Calculated properties

[r2SCAN+D4] Rb3CdH5 (rubidium cadmium hydride) in I4/mcm: mean electronic relative permittivity = 2.905, long-wavelength refractive index (mean over directions) = 1.704, birefringence (extraordinary less ordinary index) = 0.024
[r2SCAN with spin–orbit coupling] SrGa12O19 (strontium gallium oxide) in P6_3/mmc: valence spin splitting = 0.00 meV, valence spin splitting coefficient α = 0.00 eV Å, conduction spin splitting = 0.00 meV, conduction spin splitting coefficient α = 0.00 eV Å
[GGA-PBEsol] Li3Ba2TaN4 in C2/c, (001) surface, 14.4 Å film: surface electron affinity = 1.4 eV
[r2SCAN+rVV10 shifted to the HSE06 gap] BaSrSiSe4 in P2_1/m: onset of direct absorption at 1 per μm = 3.27 eV, computed onset above band gap = 0.19 eV, onset of direct absorption at 10 per μm = 4.00 eV, direct absorption at 589 nm = 0.00 per μm, efficiency of an ideal solar cell 0.5 μm thick by direct absorption = 2.5 %
[r2SCAN+U, with HSE06's ε∞] CuNiO2 (copper nickel oxide) in C2/m: static dielectric constant = 11
[HSE] intermetallic TiPdNiIn in F-43m: density of states within about 0.2 eV of the Fermi level = 0.632 states/eV per atom, mean Fermi velocity = 4.050 10⁵ m/s, shear modulus (Hill average) = 37.56 GPa, Young's modulus (Hill average) = 104.5 GPa, elastic constant C11 = 184.2 GPa, elastic constant C12 = 146.1 GPa
[SCAN] intermetallic ScPtRhIn in F-43m: volume = 17 Å³/atom
[r²SCAN] intermetallic CaMgAg in P-62m: width of hyperbolic range = 0.00 eV, mean interband ε2 from 800 to 2500 nm = 33
[r2SCAN shifted to the HSE06 gap with spin–orbit coupling] RbBi3O4I2 in Amm2: computed onset above band gap = 0.23 eV, onset of direct absorption at 10 per μm = 2.81 eV, direct absorption at 589 nm = 0.00 per μm, efficiency of an ideal solar cell 0.5 μm thick by direct absorption = 15.1 %
[r²SCAN] Ca3La3(BO3)5 in P6_3mc, at 600 K: median free path (heat carriers) = 7.5 nm, median speed (heat carriers) = 2.9 km/s, median lifetime (heat carriers) = 2.5 ps
[r²SCAN] Y2FePt3Ge4 (yttrium iron platinum germanide) in P-4m2: density of states within about 0.4 eV of the Fermi level = 0.445 states/eV per atom
[r²SCAN] Sr2ScGaO5 in Ima2 (remark: signs depend on the cell's orientation): Pockels coefficient (r33) = -2.88 pm/V, Pockels coefficient (r13) = 1.85 pm/V, Pockels coefficient (r51) = 1.00 pm/V, Pockels coefficient (r42) = 0.44 pm/V, Pockels coefficient (r23) = 0.26 pm/V